Calculated properties

[r²SCAN] CaCoC₂ [Cc]: spontaneous magnetization = 0.23 T, Fermi-level spin polarization = -98 %
[r2SCAN+U] TlV2WO8 [C2/m]: spontaneous magnetization = 0.057 T, Fermi-level spin polarization = 100 %
[r2SCAN+rVV10] RbNaNpCl₅ [C2/c]: spontaneous magnetization = 0.18 T
[r2SCAN+rVV10] C9H8ClCoN3O3 [Cc]: spontaneous magnetization = 0.13 T
[r2SCAN+U] Mg₃₀CrTiO₃₂ [P4/mmm]: spontaneous magnetization = 0.039 T
[r2SCAN+U] La₂CoCrO₆ [R3̄]: spontaneous magnetization = 0.31 T
[r2SCAN+rVV10] UTa₂OS₆Cl₆ [P1̄]: spontaneous magnetization = 0.058 T
[r²SCAN] NbCo₇ [Fm3̄m]: spontaneous magnetization = 1.22 T, Fermi-level spin polarization = -81 %
[r2SCAN+rVV10] CuS₂BrO₈ [C2/m]: spontaneous magnetization = 0.003 T, Fermi-level spin polarization = -2 %
[r²SCAN] Hf₄AlBi₂ [I4/mcm]: spontaneous magnetization = 0.14 T, Fermi-level spin polarization = -18 %
[r2SCAN+U] LiCaMoF₆ [P4₂nm]: spontaneous magnetization = 0.29 T
[r²SCAN] ScCoGa₃ [Pm3̄m]: spontaneous magnetization = 0.047 T, Fermi-level spin polarization = -7 %
[r²SCAN] CsEuP₄O₁₂ [P2₁/c]: spontaneous magnetization = 0.28 T
[r2SCAN+U] Y₂Co(SO₄)₂(TeO₃)₂ [P1̄]: spontaneous magnetization = 0.12 T
[r²SCAN] Sr₃NiAu [C2/m]: spontaneous magnetization = 0.016 T, Fermi-level spin polarization = 12 %
[r²SCAN] Zr₃Au₂Zn₇ [R3̄m]: spontaneous magnetization = 0.14 T, Fermi-level spin polarization = -26 %